PdAlSi [F4̄3m, #216] / r2SCAN / CIELAB lightness 58 / a* 31 / colour coordinate b* -11 / C* 32
4H-SiC covered by a-Sr₀.₇Al₀.₃O₁.₁₅ / r²SCAN with hybrid band edges (remark: a learned potential made the glass; this method failed a lab check: barrier for electrons) / conduction band offset (insulator minus the semiconductor) 0.294 eV
Tl₃RuCl₇ [Cm, #8] / r²SCAN+rVV10 / electron band mass 9.40 mₑ
KSnP [P6₃mc, #186] / r²SCAN+rVV10 shifted to the HSE06 gap / refractive index for 589 nm light polarised normal to the c axis 3.57 / c-axis refractive index at 589 nm 3.10